Computed values

According to optB86b-vdW, InAl₃As₂Sb₂ (space group R3m) has a computed minimum direct band gap of 0.401 eV.